DFT results

formula  symmetry  functional  result
tetragonal Co1 Rh1 Si4  I422  vdW-DF3-opt1  cell volume V 157.9 Å³; number of formula units Z 2; volume per atom 13.16 Å³
Y3PtIn5  P-62m  r2SCAN  unit cell volume (Z = 1) 216.3 Å³
tetragonal Bi2 Hf1  P4/nmm  r2SCAN  unit cell volume (Z = 2) 162.3 Å³
rock-salt NaF  Fm-3m  HSE06  conventional cell volume 100.1 Å³; number of formula units Z 4
cubic Lu1 O6 Ra2 Sb1  Fm-3m  HSE06  cell volume V (Z = 4) 601.6 Å³
tetragonal Ni2 Sc1 Zr1  P4/mmm  OFR2  volume of the unit cell (Z = 1) 63.49 Å³; volume per atom 15.87 Å³
CuSnSeS2  C2/m  r²SCAN+rVV10  cell volume V (Z = 4) 460.2 Å³
Cs2BrClF4  P2/m  r2SCAN  volume of the conventional unit cell 217.1 Å³; number of atoms in the cell 8; volume per atom 27.13 Å³
HfO2  P4/nmm  PBE  cell volume (6 atoms) 63.18 Å³
orthorhombic Ni1 Sc3 Zn2  Cmmm  PET-OMat-S (machine-learned potential)  volume of the unit cell (12 atoms) 212.8 Å³
triclinic Fe2 H4 O9 Si2  P1  r²SCAN+U+rVV10  unit-cell volume 171.4 Å³; number of formula units Z 1; volume per atom 10.08 Å³
tetragonal O6 Re1 V2  P42/mnm  r2SCAN  unit cell volume (Z = 2) 185.8 Å³; volume per atom 10.32 Å³